First-principles data

cubic Pm$_2$O$_3$ | the Bethe-Salpeter equation (on r2SCAN's bands, from G0W0's gap) (remark: 4f levels left out) | calculated optical gap (first bright exciton, based on the G₀W₀ band gap) 5.23 eV